First-principles data

r²SCAN run on NbTi₄N₅(310) (space group I4/m, tetragonal) (remark: on (310), N next to Ti, H to N and Ti) finished: r²SCAN barrier height ΔE‡ for dissociating adsorbed NH₃ = 1.07 eV, r2SCAN NH₃(g) dissociative chemisorption barrier = 0.14 eV, NH₃ dissociation TS energy (r2SCAN) = 0.138 eV
r²SCAN run on NbHf₅N₆(101̄) (space group C2/m, monoclinic) (remark: on (10−1), N next to Hf, H to Hf and N) finished: r²SCAN barrier height ΔE‡ for dissociating adsorbed NH₃ = 0.85 eV, NH₃ dissociation TS energy (r2SCAN) = -0.258 eV